Computed values

formula  symmetry  theory  result
Ba2BiAlO6  Fm-3m  DFT (r2SCAN)  root-mean-square displacement of Ba along one axis at 0 K 0.033 Å; root-mean-square displacement of Bi along one axis at 0 K 0.024 Å; root-mean-square displacement of Al along one axis at 0 K 0.046 Å; root-mean-square displacement of O along one axis at 0 K 0.060 Å
Rb2Ni(H2P2O7)2·2H2O  P-1  r2SCAN+U  root-mean-square displacement of Rb along one axis at 0 K 0.056 Å; root-mean-square displacement of Ni along one axis at 0 K 0.045 Å; root-mean-square displacement of H along one axis at 0 K 0.131 Å; root-mean-square displacement of P along one axis at 0 K 0.046 Å; root-mean-square displacement of O along one axis at 0 K 0.067 Å
LiRhS4  P21/c  DFT (r2SCAN)  root-mean-square displacement of Li along one axis at 0 K 0.087 Å; root-mean-square displacement of Rh along one axis at 0 K 0.032 Å; root-mean-square displacement of S along one axis at 0 K 0.047 Å
double perovskite La2CoFeO6  R-3  r2SCAN+U  root-mean-square displacement of La along one axis at 0 K 0.033 Å; root-mean-square displacement of Co along one axis at 0 K 0.033 Å; root-mean-square displacement of Fe along one axis at 0 K 0.036 Å; root-mean-square displacement of O along one axis at 0 K 0.058 Å
Ba3Mn2HfO9  P63/mmc  r2SCAN+U  root-mean-square displacement of Ba along one axis at 0 K 0.035 Å; root-mean-square displacement of Mn along one axis at 0 K 0.034 Å; root-mean-square displacement of Hf along one axis at 0 K 0.026 Å; root-mean-square displacement of O along one axis at 0 K 0.056 Å
BaZnMnSe3  Cmcm  r2SCAN+rVV10  root-mean-square displacement of Ba along one axis at 0 K 0.043 Å; root-mean-square displacement of Zn along one axis at 0 K 0.047 Å; root-mean-square displacement of Mn along one axis at 0 K 0.055 Å; root-mean-square displacement of Se along one axis at 0 K 0.045 Å
Ru2SbAs3  Pm  DFT (r2SCAN)  root-mean-square displacement of Ru along one axis at 0 K 0.031 Å; root-mean-square displacement of Sb along one axis at 0 K 0.031 Å; root-mean-square displacement of As along one axis at 0 K 0.036 Å
Sn3F8 (tritin octafluoride)  P21/c  r2SCAN+rVV10  root-mean-square displacement of Sn along one axis at 0 K 0.040 Å; root-mean-square displacement of F along one axis at 0 K 0.069 Å
BeCdSn2P4  I-4  DFT (r2SCAN)  root-mean-square displacement of Be along one axis at 0 K 0.070 Å; root-mean-square displacement of Cd along one axis at 0 K 0.043 Å; root-mean-square displacement of Sn along one axis at 0 K 0.037 Å; root-mean-square displacement of P along one axis at 0 K 0.049 Å
CaPdIn2  Cmcm  DFT (r2SCAN)  root-mean-square displacement of Ca along one axis at 0 K 0.056 Å; root-mean-square displacement of Pd along one axis at 0 K 0.041 Å; root-mean-square displacement of In along one axis at 0 K 0.040 Å
KLiYF5 (potassium lithium yttrium fluoride)  P21/c  DFT (r2SCAN)  root-mean-square displacement of K along one axis at 0 K 0.059 Å; root-mean-square displacement of Li along one axis at 0 K 0.084 Å; root-mean-square displacement of Y along one axis at 0 K 0.036 Å; root-mean-square displacement of F along one axis at 0 K 0.065 Å
Gd2Mo2O7  I41/a  r2SCAN+U  root-mean-square displacement of Gd along one axis at 0 K 0.034 Å; root-mean-square displacement of Mo along one axis at 0 K 0.031 Å; root-mean-square displacement of O along one axis at 0 K 0.056 Å
ScFe4Al8  I4/mmm  DFT (r2SCAN)  root-mean-square displacement of Sc along one axis at 0 K 0.047 Å; root-mean-square displacement of Fe along one axis at 0 K 0.039 Å; root-mean-square displacement of Al along one axis at 0 K 0.050 Å
SrCuSbSe3  P21/m  r2SCAN+rVV10  root-mean-square displacement of Sr along one axis at 0 K 0.046 Å; root-mean-square displacement of Cu along one axis at 0 K 0.056 Å; root-mean-square displacement of Sb along one axis at 0 K 0.044 Å; root-mean-square displacement of Se along one axis at 0 K 0.045 Å
SrCu2S2  Pnma  DFT (r2SCAN)  root-mean-square displacement of Sr along one axis at 0 K 0.043 Å; root-mean-square displacement of Cu along one axis at 0 K 0.053 Å; root-mean-square displacement of S along one axis at 0 K 0.051 Å
Sn3O4 (tritin tetraoxide)  Pbam  DFT (r2SCAN)  root-mean-square displacement of Sn along one axis at 0 K 0.037 Å; root-mean-square displacement of O along one axis at 0 K 0.058 Å
CuU3O10  P-1  DFT (r2SCAN)  root-mean-square displacement of Cu along one axis at 0 K 0.043 Å; root-mean-square displacement of U along one axis at 0 K 0.027 Å; root-mean-square displacement of O along one axis at 0 K 0.064 Å
TlMnF4  C2/c  r2SCAN+U  root-mean-square displacement of Tl along one axis at 0 K 0.046 Å; root-mean-square displacement of Mn along one axis at 0 K 0.042 Å; root-mean-square displacement of F along one axis at 0 K 0.071 Å
Ba3Se2S  P-3m1  r2SCAN+rVV10  root-mean-square displacement of Ba along one axis at 0 K 0.040 Å; root-mean-square displacement of Se along one axis at 0 K 0.046 Å; root-mean-square displacement of S along one axis at 0 K 0.058 Å
WMoSe4  P-6m2  r2SCAN+rVV10  root-mean-square displacement of W along one axis at 0 K 0.027 Å; root-mean-square displacement of Mo along one axis at 0 K 0.032 Å; root-mean-square displacement of Se along one axis at 0 K 0.036 Å
InAl3As4  P-43m  DFT (r2SCAN)  root-mean-square displacement of In along one axis at 0 K 0.040 Å; root-mean-square displacement of Al along one axis at 0 K 0.052 Å; root-mean-square displacement of As along one axis at 0 K 0.041 Å
SrRuO4  I41/a  DFT (r2SCAN)  root-mean-square displacement of Sr along one axis at 0 K 0.042 Å; root-mean-square displacement of Ru along one axis at 0 K 0.039 Å; root-mean-square displacement of O along one axis at 0 K 0.067 Å
RbFe2Se3  Cmcm  r2SCAN+rVV10  root-mean-square displacement of Rb along one axis at 0 K 0.058 Å; root-mean-square displacement of Fe along one axis at 0 K 0.047 Å; root-mean-square displacement of Se along one axis at 0 K 0.049 Å
BaMgP2O7  P21/c  DFT (r2SCAN)  root-mean-square displacement of Ba along one axis at 0 K 0.038 Å; root-mean-square displacement of Mg along one axis at 0 K 0.052 Å; root-mean-square displacement of P along one axis at 0 K 0.041 Å; root-mean-square displacement of O along one axis at 0 K 0.061 Å